## CoCaF4 in I4_1/a, tetragonal
DFT (LDA) results
remark: other calculations of this phase find no net moment
total magnetic moment: 3.0 μB per formula unit

## CoDySi3 in I4mm, tetragonal
DFT-r2SCAN results
remark: other calculations of this phase find no net moment
total spin moment: 4.76 μB per formula unit

## SrNb2O6 in Amm2
DFT-r2SCAN results
net moment: 0.00 μB/formula unit

## Sr2CoB2O6 in C2/m, monoclinic
r2SCAN+U results
net moment: 0.00 μB/formula unit

## BaSrHf2O6 in I-42m
DFT-r2SCAN results
magnetic moment: 0.00 μB per formula unit

## Ta2Ti3Sb in P-3m1, trigonal
DFT-r2SCAN results
net moment per formula unit: 0.00 μB

## SnPaI6 in C2/m, monoclinic
r2SCAN+rVV10 results
magnetic moment per formula unit: 0.00 μB

## Fe4SeTe3 in P4mm, tetragonal
r2SCAN+rVV10 results
remark: another spin order may be lower
magnetic moment: 9.66 μB per formula unit

## WLa2CaO7 in P2_1/c, monoclinic
r2SCAN+rVV10 results
total spin moment: 0.00 μB per formula unit

## LuKCs2Cl6 in Fm-3m, cubic
DFT-PBE results
total magnetic moment per formula unit: 0.00 μB

## LiNbO3-type TiZnO3 in R3c, rhombohedral
DFT-r2SCAN results
net moment: 0.00 μB/formula unit

## Sc3Zr in I4/mmm
DFT-PBE results
net magnetic moment: 0.00 μB/formula unit

## TlCl in Immm
r2SCAN+rVV10 results
net moment per formula unit: 0.00 μB

## Ga5AgSe8 in P1, triclinic
r2SCAN+rVV10 results
total magnetic moment: 0.00 μB/formula unit

## Y3CHSe2 in R3m, rhombohedral
DFT-r2SCAN results
magnetic moment per formula unit: 0.00 μB

## GaNiCo2 in P4/mmm, tetragonal
WC results
remark: other calculations of this phase find no net moment
total spin moment: 2.98 μB per formula unit

## Ni2CoMnTe8 in C2/m, monoclinic
DFT-HSE06 results
remark: not the ground state
net moment: 3.41 μB/formula unit

## BeP2 in C2/c, monoclinic
r2SCAN+rVV10 results
magnetic moment: 0.00 μB/formula unit

## Nb2Be7Li2O11 in R3m, rhombohedral
DFT-r2SCAN results
magnetic moment: 0.00 μB per formula unit

## HfVI6 in P-31m
r2SCAN+D4 results
magnetic moment per formula unit: 0.00 μB

## VSn2LiO6 in P2_1/c, monoclinic
r2SCAN+U results
total magnetic moment per formula unit: 0.00 μB

## Ca4BaTe5 in I4/m, tetragonal
r2SCAN+rVV10 results
total spin moment per formula unit: 0.00 μB

## V5Sb in Cmmm, orthorhombic
DFT-r2SCAN results
total magnetic moment per formula unit: 0.63 μB

## Mo2MgBaO8 in P-3m1, trigonal
DFT-HSE06 results
total spin moment: 0.00 μB/formula unit